When Cs8HI4Br3 (R-3m) is calculated with r²SCAN+rVV10, the calculated SOC-corrected band gap is 3.32 eV.